First-principles data

Compound & Symmetry & Case & Method & Remark & Result \\
\hline
Hf3PtS4Te4 & P2/m & +3% biaxial strain in the (100) plane & r2SCAN+D3(BJ) & - & density of electronic states g(E) within roughly 0.4 eV on either side of the Fermi level 0.240 states/eV per atom; strain energy per atom 16.04 meV atom⁻¹; average in-plane stress (tensile positive) 3.028 GPa \\
In5S5Br & Pmn21 & electrons & r2SCAN with spin–orbit coupling & - & thermoelectric power at room temperature and a carrier density of 1e+18 cm⁻³ -531 uV/K; thermoelectric power at room temperature and a carrier density of 1e+19 cm⁻³ -334 uV/K; thermoelectric power at room temperature and a carrier density of 1e+20 cm⁻³ -149 uV/K; thermoelectric power at room temperature and a carrier density of 1e+21 cm⁻³ -20 uV/K \\
LiGaSe$_{2}$ & P3m1 & - & HSE06 & doubtful: it includes the strain energy of another functional's geometry & formation energy per atom -0.9 eV/atom \\
TiTe$_{3}$ & P2$_{1}$/m & - & rev-vdW-DF2 & - & net spin moment 0.0 μ_B/atom \\